Simulation summary

C7H4AgBrO3 (P2_1/c) by r2SCAN+rVV10 → hole effective mass along [010] 3.6 m₀, valence-band hole effective mass at an angle of 2° to a 5.5 m₀
Bi$_2$InSe$_4$ (R-3m) by r2SCAN+rVV10 → DOS at the Fermi level (SOC included) 0.83 per eV per atom
Ca$_3$MgSn$_{12}$ (P4/mmm) by r²SCAN → CIELAB lightness 94, CIE 1976 a* coordinate -1, b* coordinate in CIELAB colour space 3, metric chroma C*$_{ab}$ 4
Rb$_3$AlO$_3$ (C2/m), hole transport by r2SCAN + spin-orbit coupling (remark: The holes are so heavy that they may hop rather than move in bands, which the calculation assumes) → thermopower at 900 K for a doping level of 1e+18 cm⁻³ 872 uV/K, thermopower at 900 K for a doping level of 1e+19 cm⁻³ 673 uV/K, thermopower at 900 K for a doping level of 1e+20 cm⁻³ 475 uV/K, thermopower at 900 K for a doping level of 1e+21 cm⁻³ 276 uV/K